When gallium orthoborate (R-3c) (temperature: 300, mass of: Ga, mass: 192.0) is calculated with Boltzmann equation in PET-MAD, on a structure that the potential relaxed and DFT didn't, with Ga's mass set to 192, the mean phonon thermal conductivity at room temperature from ML-potential Boltzmann transport with mass substitution on one element is 12.66 W m-1 K-1, the largest eigenvalue of the κl tensor at room temperature (Peierls–Boltzmann equation, machine-learned force field, mass of one species rescaled) is 14.00 W m-1 K-1, the Boltzmann-transport lattice thermal conductivity κl along the poorest-conducting direction at room temperature from a machine-learned force field after mass substitution on one element is 12.00 W m-1 K-1, the ratio of maximum to minimum directional lattice thermal conductivity at room temperature from the Boltzmann transport equation with a machine learning potential and a modified atomic mass for one element is 1.17, the mean lattice thermal conductivity κl at room temperature from Boltzmann transport using an ML potential, with all elements monoisotopic and one assigned a different mass is 13.15 W m-1 K-1 and the mean frequency-normalised phonon broadening at room temperature from Boltzmann transport using an ML force field with one element's atomic mass artificially changed is 1.18 %.